Calculated properties

Within r2SCAN, Li₃LaBi₂ (No. 164) (calculated at 600 K) is found to have a lattice thermal conductivity of 1.5 W/(m K), an isotopically pure lattice thermal conductivity of 1.5 W/(m K), a lattice thermal conductivity in 100 nm grains of 1.2 W/(m K), a lattice thermal diffusivity of 0.89 mm²/s, an isochoric heat capacity of 1.65 MJ/(m³ K) and a heat capacity weighted anharmonic linewidth percent of frequency of 7.4.

wadsleyite (dimagnesium silicate) (calculated at 300 K) was studied in r2SCAN, where its lattice thermal conductivity equals 20 W/(m K), its isotopically pure lattice thermal conductivity equals 21 W/(m K), its lattice thermal conductivity in 100 nm grains equals 11 W/(m K), its lattice thermal diffusivity equals 7.1 mm²/s, its isochoric heat capacity equals 2.85 MJ/(m³ K) and its heat capacity weighted anharmonic linewidth percent of frequency equals 0.79. In the lab, Mg2SiO4 (forsterite, Pnma) shows a thermal conductivity of 3.3 W/(m K) (ceramic).

Within r2SCAN+rVV10, Zn₃Al₂Te₆ (No. 146) (calculated at 300 K) is found to have a lattice thermal conductivity of 4.7 W/(m K), an isotopically pure lattice thermal conductivity of 4.8 W/(m K), a lattice thermal conductivity in 100 nm grains of 2.3 W/(m K), a lattice thermal diffusivity of 3.6 mm²/s, an isochoric heat capacity of 1.32 MJ/(m³ K) and a heat capacity weighted anharmonic linewidth percent of frequency of 1.3.

Within r2SCAN, Cu₂GaAlSe₄ (No. 121) (calculated at 300 K) is found to have a lattice thermal conductivity (a) of 7.5 W/(m K), a lattice thermal conductivity (b) of 7.5 W/(m K) and a lattice thermal conductivity (c) of 5.9 W/(m K).

Within r2SCAN, DyMoB₄ (No. 55) (calculated at 600 K) is found to have a lattice thermal conductivity (a) of 12 W/(m K), a lattice thermal conductivity (b) of 11 W/(m K) and a lattice thermal conductivity (c) of 15 W/(m K).

Within r2SCAN, ScSnF₇ (No. 14) (calculated at 300 K) is found to have a lattice thermal conductivity of 2.0 W/(m K), an isotopically pure lattice thermal conductivity of 2.0 W/(m K), a lattice thermal conductivity in 100 nm grains of 1.8 W/(m K), a lattice thermal diffusivity of 0.75 mm²/s, an isochoric heat capacity of 2.62 MJ/(m³ K) and a heat capacity weighted anharmonic linewidth percent of frequency of 3.8.

wolframite-type magnesium tungsten oxide (calculated at 300 K) was studied in r2SCAN, where its lattice thermal conductivity equals 7.5 W/(m K), its isotopically pure lattice thermal conductivity equals 7.6 W/(m K), its lattice thermal conductivity in 100 nm grains equals 5.3 W/(m K), its lattice thermal diffusivity equals 2.7 mm²/s, its isochoric heat capacity equals 2.73 MJ/(m³ K) and its heat capacity weighted anharmonic linewidth percent of frequency equals 1.6.

Within r2SCAN+rVV10, Ba3NbAs3O (Pnma) (at 600 K) is found to have a lattice thermal conductivity (a) of 1.4 W/(m K), a lattice thermal conductivity (b) of 1.1 W/(m K) and a lattice thermal conductivity (c) of 0.74 W/(m K).

D019 MoRh₃ (No. 194) (calculated at 600 K) was studied in r2SCAN (remark: metallic, and in good metals electrons carry most of the heat; by r2SCAN, their part is 37 W/(m K) at 300 K; the lattice part leaves out scattering by electrons, so may be too high), where its lattice thermal conductivity equals 8.6 W/(m K), its isotopically pure lattice thermal conductivity equals 9.0 W/(m K), its lattice thermal conductivity in 100 nm grains equals 7.3 W/(m K), its lattice thermal diffusivity equals 2.9 mm²/s, its isochoric heat capacity equals 2.91 MJ/(m³ K) and its heat capacity weighted anharmonic linewidth percent of frequency equals 0.83.

TbMoB4 (Pbam) (at 300 K) was studied in r2SCAN, where its lattice thermal conductivity equals 33 W/(m K), its isotopically pure lattice thermal conductivity equals 35 W/(m K), its lattice thermal conductivity in 100 nm grains equals 11 W/(m K), its lattice thermal diffusivity equals 13 mm²/s, its isochoric heat capacity equals 2.56 MJ/(m³ K) and its heat capacity weighted anharmonic linewidth percent of frequency equals 0.37.

Nb2O3 (R-3) (at 300 K) was studied in r2SCAN, where its lattice thermal conductivity (a) equals 12 W/(m K), its lattice thermal conductivity (b) equals 12 W/(m K) and its lattice thermal conductivity (c) equals 14 W/(m K).

Within r2SCAN+U, Ca2NiWO6 (P21/c) (at 600 K) is found to have a lattice thermal conductivity (a) of 2.7 W/(m K), a lattice thermal conductivity (b) of 2.6 W/(m K) and a lattice thermal conductivity (c) of 2.9 W/(m K).

MgCd₃Te₄ (No. 215) (calculated at 300 K) was studied in r2SCAN+rVV10, where its lattice thermal conductivity equals 4.2 W/(m K), its isotopically pure lattice thermal conductivity equals 4.2 W/(m K), its lattice thermal conductivity in 100 nm grains equals 2.0 W/(m K), its lattice thermal diffusivity equals 3.6 mm²/s, its isochoric heat capacity equals 1.17 MJ/(m³ K) and its heat capacity weighted anharmonic linewidth percent of frequency equals 1.8.

Within r2SCAN+rVV10, Sn₃TeSe₈ (No. 166) (calculated at 300 K) is found to have a lattice thermal conductivity (a) of 5.8 W/(m K), a lattice thermal conductivity (b) of 5.8 W/(m K) and a lattice thermal conductivity (c) of 1.2 W/(m K).

Within r2SCAN+rVV10, TlRe3Se4Cl2 (P-1) (at 600 K) is found to have a lattice thermal conductivity (a) of 0.46 W/(m K), a lattice thermal conductivity (b) of 0.26 W/(m K) and a lattice thermal conductivity (c) of 0.28 W/(m K).

Cs₂Ag₂ThSe₄ (No. 12) (calculated at 300 K) was studied in r2SCAN+rVV10, where its lattice thermal conductivity equals 1.1 W/(m K), its isotopically pure lattice thermal conductivity equals 1.1 W/(m K), its lattice thermal conductivity in 100 nm grains equals 0.84 W/(m K), its lattice thermal diffusivity equals 0.80 mm²/s, its isochoric heat capacity equals 1.33 MJ/(m³ K) and its heat capacity weighted anharmonic linewidth percent of frequency equals 4.5.

Within r2SCAN, sigma-phase Ta₂Al (calculated at 300 K) (remark: metallic, and in good metals electrons carry most of the heat; the lattice part leaves out scattering by electrons, so may be too high) is found to have a lattice thermal conductivity of 22 W/(m K), an isotopically pure lattice thermal conductivity of 22 W/(m K), a lattice thermal conductivity in 100 nm grains of 10 W/(m K), a lattice thermal diffusivity of 9.7 mm²/s, an isochoric heat capacity of 2.25 MJ/(m³ K) and a heat capacity weighted anharmonic linewidth percent of frequency of 0.34. As measured, it has a thermal conductivity of 11.1 W/(m K).

CeAgGe (No. 186) (calculated at 600 K) was studied in r2SCAN, where its lattice thermal conductivity (a) equals 1.5 W/(m K), its lattice thermal conductivity (b) equals 1.5 W/(m K) and its lattice thermal conductivity (c) equals 1.3 W/(m K).

Mg5VO6 (C2/m) (at 300 K) was studied in r2SCAN+U, where its lattice thermal conductivity (a) equals 33 W/(m K), its lattice thermal conductivity (b) equals 29 W/(m K) and its lattice thermal conductivity (c) equals 32 W/(m K).

half-Heusler TiRhSb (No. 216) (calculated at 600 K) was studied in r2SCAN, where its lattice thermal conductivity equals 10 W/(m K), its isotopically pure lattice thermal conductivity equals 10 W/(m K), its lattice thermal conductivity in 100 nm grains equals 6.2 W/(m K), its lattice thermal diffusivity equals 4.7 mm²/s, its isochoric heat capacity equals 2.15 MJ/(m³ K) and its heat capacity weighted anharmonic linewidth percent of frequency equals 0.79.

Within r2SCAN+U, ilmenite cobalt metatitanate (calculated at 600 K) is found to have a lattice thermal conductivity of 4.9 W/(m K), an isotopically pure lattice thermal conductivity of 4.9 W/(m K), a lattice thermal conductivity in 100 nm grains of 3.8 W/(m K), a lattice thermal diffusivity of 1.3 mm²/s, an isochoric heat capacity of 3.71 MJ/(m³ K) and a heat capacity weighted anharmonic linewidth percent of frequency of 5.1.

Co₅B₁₆ (No. 51) (calculated at 600 K) was studied in r2SCAN (remark: metallic, and in good metals electrons carry most of the heat; the lattice part leaves out scattering by electrons, so may be too high), where its lattice thermal conductivity (a) equals 5.0 W/(m K), its lattice thermal conductivity (b) equals 9.2 W/(m K) and its lattice thermal conductivity (c) equals 6.6 W/(m K).

Ca₄As₂S (No. 122) (calculated at 300 K) was studied in r2SCAN, where its lattice thermal conductivity equals 1.9 W/(m K), its isotopically pure lattice thermal conductivity equals 1.9 W/(m K), its lattice thermal conductivity in 100 nm grains equals 1.7 W/(m K), its lattice thermal diffusivity equals 1.2 mm²/s, its isochoric heat capacity equals 1.59 MJ/(m³ K) and its heat capacity weighted anharmonic linewidth percent of frequency equals 2.1.

Within r2SCAN+U, CsCoF₃ (No. 12) (calculated at 300 K) is found to have a lattice thermal conductivity (a) of 1.7 W/(m K), a lattice thermal conductivity (b) of 1.6 W/(m K) and a lattice thermal conductivity (c) of 2.2 W/(m K).

Within r2SCAN, AgCuIn₂S₄ (No. 121) (calculated at 300 K) is found to have a lattice thermal conductivity of 2.7 W/(m K), an isotopically pure lattice thermal conductivity of 2.8 W/(m K), a lattice thermal conductivity in 100 nm grains of 1.7 W/(m K), a lattice thermal diffusivity of 1.6 mm²/s, an isochoric heat capacity of 1.68 MJ/(m³ K) and a heat capacity weighted anharmonic linewidth percent of frequency of 2.3.

SrSi₇N₁₀ (No. 7) (calculated at 300 K) was studied in r2SCAN, where its lattice thermal conductivity equals 3.8 W/(m K), its isotopically pure lattice thermal conductivity equals 3.8 W/(m K), its lattice thermal conductivity in 100 nm grains equals 3.5 W/(m K), its lattice thermal diffusivity equals 1.9 mm²/s, its isochoric heat capacity equals 1.98 MJ/(m³ K) and its heat capacity weighted anharmonic linewidth percent of frequency equals 2.2.

Within r2SCAN, Nd3GaO6 (Cmc21) (at 600 K) is found to have a lattice thermal conductivity (a) of 2.4 W/(m K), a lattice thermal conductivity (b) of 2.1 W/(m K) and a lattice thermal conductivity (c) of 3.0 W/(m K).

Cr2N (P-31m) (at 600 K) was studied in r2SCAN, where its lattice thermal conductivity (a) equals 11 W/(m K), its lattice thermal conductivity (b) equals 11 W/(m K) and its lattice thermal conductivity (c) equals 13 W/(m K).

Ho3CuSiS7 (P63) (at 300 K) was studied in r2SCAN, where its lattice thermal conductivity (a) equals 1.9 W/(m K), its lattice thermal conductivity (b) equals 1.9 W/(m K) and its lattice thermal conductivity (c) equals 2.3 W/(m K).

Within r2SCAN, gallium orthoarsenate (No. 109) (calculated at 300 K) is found to have a lattice thermal conductivity (a) of 12 W/(m K), a lattice thermal conductivity (b) of 12 W/(m K) and a lattice thermal conductivity (c) of 20 W/(m K).

Ca2Bi (I4/mmm) (at 300 K) was studied in r2SCAN+rVV10, where its lattice thermal conductivity (a) equals 3.1 W/(m K), its lattice thermal conductivity (b) equals 3.1 W/(m K) and its lattice thermal conductivity (c) equals 2.6 W/(m K).

AlCrGeO₆ (No. 102) (calculated at 600 K) was studied in r2SCAN+U, where its lattice thermal conductivity (a) equals 6.5 W/(m K), its lattice thermal conductivity (b) equals 6.5 W/(m K) and its lattice thermal conductivity (c) equals 8.2 W/(m K).